DFT results

| crystal | symmetry | theory | result |
|---|---|---|---|
| Au$_{2}$Cs$_{4}$PAs | Amm2, No. 38 | PBEsol | cell volume V 546.6 Å³; number of formula units Z 2 |
| GaYSe$_{2}$ | R$\bar{3}$m, No. 166 | r2SCAN | cell volume V (hexagonal axes) 318.5 Å³; number of atoms in the cell 12 |
| SnHfSe$_{3}$Te | P3m1, No. 156 | r2SCAN+rVV10 | cell volume V 163.0 Å³; number of formula units Z 1 |
| CdPd$_{2}$Cs$_{2}$ | R$\bar{3}$m, No. 166 | r2SCAN+rVV10 | cell volume V (hexagonal axes, Z = 3) 613.2 Å³ |